Measurements on La3LiSiS7 (P63) find a density of 4.218 g/cm³ (hexagonal, calculated from lattice parameters). With r²SCAN, we obtain for hexagonal La3LiSiS7 (P63, hexagonal) an E_above_hull of 0.0 meV atom⁻¹, a cohesive energy Ec of 5.26 eV/atom and a density of 4.15 g/cm³.
With r²SCAN+U, we obtain for EuGe2VO7 (C2) a DOS at EF of 0.29 per eV per atom.
Calculations on a hexagonal NiAs(10-10)/trigonal Te(10-10) stack with r²SCAN+rVV10 yield a d_min (film–substrate) of 2.52 Å and an interface dipole potential step ΔV of 0.41 eV.
With r²SCAN+rVV10, we obtain for Cmcm SnSe(010) on Pmc21 ScAlN2(010) [wurtzite (10-10)] a work of separation W_sep of 1.22 J m-2, a d_min (film–substrate) of 2.15 Å and an interface dipole potential step ΔV of 1.66 eV.
Calculations on cubic CuSc3O (Pm-3m, cubic) with HSE yield a lowest q = 0 optical phonon frequency ν_opt (minus sign if imaginary) of 116.7 cm-1.
With r²SCAN+rVV10, we obtain for monoclinic HgAgTl2Cl6 (C2/m, monoclinic) an Ag-projected spin moment magnitude from a calculation with spin-orbit coupling of 0.34 μ_B.
Calculations on triclinic C32H28MnO10 (P-1, triclinic) with r²SCAN+rVV10 yield a C11 of 21.3 GPa, a C12 of 19.9 GPa, a C13 of 21.0 GPa, a C22 of 32.6 GPa, a C23 of 28.1 GPa and a C33 of 47.9 GPa.
With HSE, we obtain for Ti3O3N2 (C2/m) a V/N of 11.0 A^3/atom.
With r²SCAN+rVV10, we obtain for trigonal CdAg2K3Cl9 (P-3m1, trigonal) a mean Bader charge on potassium atoms of 0.90 e, a mean Bader charge on silver atoms of 0.84 e, a mean Bader charge on cadmium atoms of 1.21 e and a mean Bader charge on chlorine atoms of -0.62 e.
With BEEF-vdW, we obtain for tetragonal Ga3Au4Sb (I4/mmm, tetragonal) (remark: doubtful: it includes the strain energy of another functional's geometry) a formation energy from the elements of -0.06 eV/atom.
With r²SCAN+U+rVV10, we obtain for tetragonal dirubidium manganese tetrachloride (I4/mmm, tetragonal) a constant-volume specific heat (Cv, 298 K) of 0.458 J/g·K.
Calculations on tetragonal GaZn3Cu4La2 (P-4m2, tetragonal) with r²SCAN yield an interband part of Im ε(ω) at a photon energy of 0.5 eV of 98, an interband part of Im ε(ω) at a photon energy of 0.75 eV of 64, an interband part of Im ε(ω) at a photon energy of 1 eV of 51, an interband part of Im ε(ω) at a photon energy of 1.25 eV of 38, an interband part of Im ε(ω) at a photon energy of 1.5 eV of 24 and an interband part of Im ε(ω) at a photon energy of 2 eV of 14.
Calculations on Tl2BaSe2 (R-3m) with HSE06+D3 yield a calculated Eg (direct) of 2.06 eV, a calculated Eg (with SOC) of 1.75 eV, a density of 7.28 g/cm³ and an E_hull (compound itself excluded from the hull) of 11 meV atom⁻¹.
With MACE-MPA-0 (machine-learned potential), we obtain for orthorhombic InSn3O (Cmcm, orthorhombic) a V/N of 23.7 A^3/atom.
Calculations on orthorhombic InZnLa2Se5 (Cmc21, orthorhombic) with r²SCAN+rVV10 yield a DOS at EF of 0.37 per eV per atom.
With r²SCAN, we obtain for NbB2 (I41/amd) a bare plasma frequency ωpl of 8.08 eV, a root-mean-square Fermi velocity of 8.41 ×10⁵ m/s, a bulk resistivity × electron mean free path of 6.56 ×10⁻¹⁶ Ω m², a lowest free-carrier plasma energy of 7.78 eV, a max. plasma freq. of 8.22 eV and a resistivity–mean free path product along the best axis of 6.34 ×10⁻¹⁶ Ω m².